compound, symmetry, case, theory, remark, result
trigonal Ga₂In₂PSb₃, P3m1, -, PBEsol, -, average volume per atom 29.3 A^3/atom
trigonal Al₃Zn₉Mo₂, P3̄m1, -, r2SCAN, -, intensity reflection coefficient at 450 nm 50 %; intensity reflection coefficient at 550 nm 42 %; intensity reflection coefficient at 633 nm 40 %; intensity reflection coefficient at 650 nm 40 %
rhombohedral ScY₃Ca₃Se₈, R3̄m, -, r²SCAN+rVV10, -, main component Vzz of the EFG tensor at Sc -0.34 ×10²¹ V/m²; Sc quadrupolar asymmetry parameter ηQ 0.00; size of the Sc NMR quadrupolar coupling CQ 1.80 MHz; highest NQR transition frequency for Sc 0.386 MHz
hexagonal IrSr₃, P6₃22, -, PBEsol, -, theoretical bandgap 0.00 eV
tetragonal Cu₅Co₄, I4/mmm, -, MACE-MPA-0 (machine-learned potential), -, single-crystal elastic constant C44 101.2 GPa; VRH Poisson's ratio 0.310; polycrystalline longitudinal sound velocity 5.222 km/s; polycrystalline transverse sound velocity 2.743 km/s; elastic Debye temperature θD 404.6 K
tetragonal Ru₄MnSr₁₀O₂₀, I4/mmm, -, PBEsol+DMFT at 600 K, -, magnetic-ion PDOS normalized to the total DOS at the poorer DMFT gap edge (0 when the gap is absent or determined by a wide band) 0.00 %
rhombohedral RhLa₆O₁₂, R3̄, -, r²SCAN + SOC, -, MCA constant 0.68 MJ/m³; MAE 1.3 meV per magnetic atom; net spin magnetization 0.12 T
monoclinic C₁₁H₁₃BrO₃, C2, -, HSE06, -, theoretical Eg (direct) 5.06 eV; theoretical Eg^SOC 5.05 eV
CsBi2Br7, P-1, "(001) surface, ending in Br over Br and Bi, from the bulk band edges", r²SCAN+rVV10, -, conduction band minimum below the vacuum level 3.69 eV
Y2Ni4Ga3Sn, P-4m2, -, r2SCAN, -, Y 4d orbital occupancy per atom 2.0; occupied Y 4d band center relative to the Fermi level -2.54 eV; Ni 3d orbital occupancy per atom 8.9; occupied Ni 3d band center relative to the Fermi level -1.95 eV; Ga 4s orbital occupancy per atom 1.2; occupied Ga 4s band center relative to the Fermi level -6.84 eV
NiP, Pbca, -, r2SCAN, -, DOS(EF) 0.29 per eV per atom
rhombohedral NiLi₂O₂, R3̄m, -, r2SCAN, -, ΔHf -1.57 eV per atom
orthorhombic Ir₂GeAs, Pmc2₁, -, r2SCAN, -, mean atoms-in-molecules (AIM) charge on Ir -0.44 e; mean atoms-in-molecules (AIM) charge on Ge 0.63 e; mean atoms-in-molecules (AIM) charge on As 0.25 e
GaPSe2S2, P1, -, r²SCAN and r²SCAN+rVV10, signs depend on the cell's orientation, electronic EO coefficient r41^el -3.38 pm/V; electronic EO coefficient r52^el -3.40 pm/V; electronic EO coefficient r63^el -3.54 pm/V; electronic EO coefficient r51^el 2.06 pm/V; electronic EO coefficient r13^el 2.15 pm/V; electronic EO coefficient r11^el -1.69 pm/V
ScO, P-6m2, -, r2SCAN, -, maximum atomic magnetic moment μ_max 0.39 μB; saturation magnetisation μ_0M_s 0.00 T; energy change from FM to the most stable non-FM ordering -31.2 meV per magnetic atom
orthorhombic Sc₆PdS₄, Cmcm, -, r2SCAN, -, plasma frequency 2.50 eV; root mean square (RMS) electron velocity on the Fermi surface 3.00 ×10⁵ m/s; interconnect figure of merit ρλ 25.8 ×10⁻¹⁶ Ω m²; lowest plasma frequency ωp 1.88 eV; highest plasma frequency ωp in any direction 3.12 eV; ρ0λ along the best axis 18.1 ×10⁻¹⁶ Ω m²